Calculated properties

HSE06, as a correction to r²SCAN+rVV10 run on BiGaTe (space group Pnma), (001) surface finished: surface ionisation energy calculated with HSE06 = 5.09 eV, EA (HSE06, most stable surface) = 4.06 eV
HSE06, as a correction to r²SCAN+rVV10 run on double perovskite Cs2NaScCl6 (space group Fm-3m), (111) surface (remark: about 1.4 eV more on a face of like energy) finished: surface ionisation energy calculated with HSE06 = 6.71 eV, surface electron affinity (EA) from the HSE06 hybrid functional = 1.16 eV
HSE06, as a correction to r²SCAN+rVV10 run on LiMg2GaS4 (space group I-42m), (110) surface finished: surface ionisation energy calculated with HSE06 = 7.17 eV, surface electron affinity (EA) from the HSE06 hybrid functional = 2.75 eV